CeIrPtB₂ (#43)
functional: DFT-PBE
conventional cell volume: 612.0 Å³
number of formula units Z: 8

LaGa₂ (#191)
functional: DFT-PBE
unit cell volume (Z = 1): 72.50 Å³

Ti2RuAl3 (P3m1)
functional: hybrid DFT (HSE06)
unit cell volume (Z = 1): 95.43 Å³

LaCo₂NiC (#123)
functional: MS-PBEl
unit-cell volume (5 atoms): 63.56 Å³

AlB2-type TaB2 (P6/mmm)
functional: optB88-vdW
volume of the unit cell (Z = 1): 27.90 Å³

Mg₇ZnO₈ (#10)
functional: rigid-ion Morse (force field)
unit-cell volume: 151.5 Å³
number of formula units Z: 1

K₂YBiSe₄ (#10)
functional: DFT-PBEsol
unit cell volume: 231.8 Å³
number of atoms in the cell: 8
volume per atom: 28.97 Å³

ordered HfPtSe₃.₅Te₀.₅ (#156)
functional: rev-vdW-DF2
cell volume: 284.4 Å³
number of atoms in the cell: 12

Yb₂InTaO₆ (#146)
functional: r2SCAN+U
cell volume (hexagonal axes, 30 atoms): 388.2 Å³

Ni2SeS (P3m1)
functional: DFT (r2SCAN)
volume of the conventional unit cell: 68.88 Å³
number of formula units Z: 1

La₆CoSn₂ (#225)
functional: DFT (r2SCAN)
conventional cell volume (36 atoms): 1114 Å³
volume per atom: 30.95 Å³

ZrSe₂ (#137)
functional: SevenNet-0+D3(BJ) (machine-learned potential)
cell volume (6 atoms): 139.1 Å³